Simulation summary

Calculations on monoclinic AcSCl (P2_1/c) with r2SCAN+rVV10 yield a G of 18.1 GPa, a tensile modulus of 46.3 GPa, a Poisson's coefficient ν of 0.28, a D_calc of 5.20 g/cm³, an inverse volume compressibility of 33.7 GPa and an A^U of 0.50.